First-principles data

According to r2SCAN, Ba3SrSi2 [Pmc21] has an E above hull of 34 meV/atom, a cohesive energy of 3.30 eV/atom and a density ρ of 4.10 g/cm³.

At the r²SCAN+U level, La2MgNiO6 [R-3] shows an E above hull of 0.0 meV/atom and a density ρ of 6.65 g/cm³.

At the r2SCAN level, Sr2Pt(OH)8 [P21/c] shows an E above hull of 0.0 meV/atom, a cohesive energy of 4.19 eV/atom, a density ρ of 4.64 g/cm³ and an energy of formation including the spin-orbit interaction of -1.523 eV/atom.

At the r2SCAN level, Tm2Si2O7 [C2/m] (remark: 4f levels left out) shows an E above hull of 0.0 meV/atom and a density ρ of 6.08 g/cm³. Experiment gives it a density of 5.91 g/cm³ (type C (monoclinic), powder, X-ray density).